Calculated properties

- marcasite-type OsAs2: r²SCAN average atomic basin volume of osmium from Bader analysis 17.2 Å^3, average atomic basin volume of arsenic from Bader analysis 17.0 Å^3
- tetragonal intermetallic Cu3Ag (I4/mmm, tetragonal): r²SCAN average atomic basin volume of copper from Bader analysis 12.0 Å^3, average atomic basin volume of silver from Bader analysis 15.6 Å^3
- monoclinic zirconium titanium sulfide (Zr2TiS4) (C2/m, monoclinic): r²SCAN average atomic basin volume of zirconium from Bader analysis 13.3 Å^3, average atomic basin volume of titanium from Bader analysis 10.4 Å^3, average atomic basin volume of sulfur from Bader analysis 24.7 Å^3
- trigonal WTa2Te2Se4 (P3m1, trigonal): r2SCAN+rVV10 average atomic basin volume of tantalum from Bader analysis 14.1 Å^3, average atomic basin volume of tungsten from Bader analysis 16.5 Å^3, average atomic basin volume of tellurium from Bader analysis 30.8 Å^3, average atomic basin volume of selenium from Bader analysis 27.8 Å^3